With r²SCAN, we obtain for Ca2Rh5AlP2 (P4/mbm) an interband ε_2 averaged over 800–2500 nm of 28.